formula, symmetry, system, theory, result
Zr2Fe5AlB2, No. 55, -, r2SCAN + SOC, "orbital moments (spins along c, Zr) -0.001 μB; orbital moments (spins along b, Zr) -0.003 μB"
cubic copper tantalum selenide (110) covered by cubic cadmium telluride (110), -, -, r2SCAN+rVV10 with HSE06 band edges, valence offset (film less substrate) 0.10 eV; conduction offset (film less substrate) -1.00 eV
BaSrAsI, R3m, -, r2SCAN+rVV10, volume 38.2 Å³ per atom
BeSnAsP, No. 24, absolute temperature 600 K, r²SCAN, frequency below which heat is carried (50%) 52 cm-1; frequency below which heat is carried (90%) 93 cm-1